DFT results

Within r2SCAN+rVV10, C12H8N2O6S (Pmn21) is found to have an electrons per atom (filled shells, N 2p) of 2.0, a band centre from the valence band top (filled shells, N 2p) of -7.16 eV, an electrons per atom (filled shells, S 3p) of 1.8 and a band centre from the valence band top (filled shells, S 3p) of -6.59 eV.

RhGeAs (P21/c) was studied in r2SCAN+rVV10, where its energy of formation equals -0.45 eV per atom.

Within HSE06 hybrid DFT, C₁₀H₁₀N₂S₆ (P1̄) is found to have a calculated least direct gap of 1.34 eV and a calculated band gap with spin-orbit coupling of 1.29 eV.

Within r2SCAN+U, V₃SnO₉ (Cc) (remark: the magnetic order is undecided) is found to have a net moment of 0.08 μB per atom.

Within r2SCAN meta-GGA, CaLuAl3O7 (P21) is found to have an electron density of states mass of 0.45 m_e, an effective density of conduction states at 300 K of 7.7e+18 per cm³, a distance to the next conduction band of 1.48 eV, a hole mass of 8.3 m_e, a hole density of states mass of 9.4 m_e and an effective density of valence states at 300 K of 7.3e+20 per cm³.

Within r2SCAN meta-GGA, pyroxene ZnCaGe₂O₆ is found to have a static permittivity of 10.1.

GaTe (R3m) was studied in r2SCAN+rVV10, where its highest phonon frequency equals 287 cm-1, its mean phonon frequency equals 135 cm-1, its Debye temperature of the mean phonon frequency equals 259 K, its widest phonon gap equals 73 cm-1, its zero point energy equals 25.1 meV/atom and its isochoric specific heat at 298 K equals 0.242 J/(g K). When GaTe (monoclinic, C2/m) is measured, the Debye temperature is 158 K.

Within r2SCAN meta-GGA, ThMnSe₃ (Cmcm) is found to have a gap slope with pressure of -32.3 meV/GPa, a calculated gap slope with log volume of 2.21 eV, a calculated least direct gap slope with log volume of 3.17 eV, a log moment slope with log volume of 0.22 and a hydrostatic bulk modulus of 68.5 GPa.

Within r2SCAN+rVV10, GaCd₂AgSe₄ (Cm) is found to have a field gradient Vzz (Ag) of 4.41 ×10²¹ V/m², a field gradient's asymmetry (Ag) of 0.67, a field gradient Vzz (Ga) of -5.55 ×10²¹ V/m², a field gradient's asymmetry (Ga) of 0.07, a quadrupole coupling size (Ga) of 23.0 MHz and a highest NQR line (Ga) of 11.5 MHz.

Y6CuTe5 (C2/m) was studied in r2SCAN+rVV10, where its bulk modulus equals 59 GPa.

Within r2SCAN+rVV10 with HSE06 band edges, the point defect N_S in Mg₃Se₂S (Cc) (growth conditions giving the lowest defect formation energy) (remark: further charges may be stable) is found to have a formation energy with Fermi level at valence band top (charge +2) of 2.18 eV, a formation energy with Fermi level at valence band top (charge +1) of 2.42 eV, a formation energy with Fermi level at valence band top (charge 0) of 2.02 eV and a formation energy with Fermi level at valence band top (charge -1) of 3.24 eV.

Within r2SCAN+U, CaYCr2O8 (F222) is found to have a Curie Weiss temperature of 14 K.

Within HSE06+BSE, Cs2PdH4 (P42/mnm) (+3.6% uniaxial strain along [001]) is found to have an energy of the lowest bright exciton of 3.023 eV.

Co4Rh (I4/m) (+2% biaxial strain in the (001) plane) was studied in PBEsol+DMFT, where its largest lasting moment of a d shell in the paramagnet equals 0.927 μB, its largest instantaneous moment of a d shell equals 1.688 μB and its mass enhancement of the quasiparticles equals 2.507.

VMnLiF₆ (P4₂nm) was studied in r2SCAN+U, where its energy of formation equals -3.13 eV per atom.

Within r2SCAN+rVV10, AuK₂At (P2₁/m) is found to have an electron mass (along b) of 0.28 m_e, an electron mass (at 2° from a) of 0.62 m_e and an electron mass (at 2° from the normal to the ab plane) of 4.6 m_e.